Calculated properties

Crystal & Space group & Theory & Remark & Result \\
\hline
BiIn3Pd4Sr2 & #115 & r2SCAN meta-GGA & - & permittivity at 633 nm (ε1) -13; permittivity at 633 nm (ε2) 8.6 \\
PbS2 & #140 & r2SCAN meta-GGA & without LO-TO splitting & highest zone-center phonon 497 cm⁻¹ \\
SnIn2Rh2 & #164 & BLYP & - & formation energy -0.25 eV per atom \\
Zn3B7O13Cl & F-43c & r2SCAN meta-GGA & - & energy above hull 16 meV/atom; cohesive energy 5.93 eV/atom; density 3.93 g/cm³ \\